Simulation summary

Compound  Symmetry  Functional  Result
Hf3MoAl2  P-3m1, no. 164  r2SCAN  volume of the unit cell 110.8 Å³; number of atoms in the cell 6; volume per atom 18.47 Å³
MgZn2Se3  P-4m2, no. 115  BEEF-vdW  volume of the unit cell (12 atoms) 301.1 Å³
ordered Cd0.5Zn0.5O  P-4m2, no. 115  PBEsol  volume of the unit cell (4 atoms) 55.04 Å³
PtIn2  Fm-3m  SevenNet-0 (machine-learned potential)  volume of the unit cell (Z = 4) 272.9 Å³
ScMgGa2  P4/mmm, no. 123  r2SCAN  conventional cell volume 71.80 Å³; number of atoms in the cell 4
MnFe4PSe4  P2/c  r2SCAN  unit-cell volume 441.4 Å³; number of atoms in the cell 20
RhPdAg4  Pmmm  SevenNet-0 (machine-learned potential)  unit cell volume (6 atoms) 101.5 Å³; volume per atom 16.91 Å³
cubic perovskite SrNbO3  Pm-3m, no. 221  CHGNet 0.3.0 (machine-learned potential)  unit cell volume (Z = 1) 68.29 Å³
SrScAgTe2Se  Cmc21, no. 36  r2SCAN  unit cell volume (Z = 4) 672.3 Å³; volume per atom 28.01 Å³
TiSSe  I212121, no. 24  r2SCAN  unit-cell volume (12 atoms) 332.2 Å³; volume per atom 27.68 Å³
Al3As2P  Cmc21, no. 36  PBE  conventional cell volume (Z = 4) 543.5 Å³
TaAg  P4/mmm  PBEsol  unit cell volume (2 atoms) 33.80 Å³